Simulation summary

tetragonal Ti5CuAl4 in P4/mmm, No. 123, neutral Cu on the Ti site (CuTi) (site 2 of 3), 40-atom cell, from the pure elements by PET-OMat-S (machine-learned potential) => energy of formation 0.7 eV
orthorhombic strontium azide in Fddd, No. 70 by an optimally tuned hybrid with spin-orbit coupling => theoretical electronic band gap 6.7 eV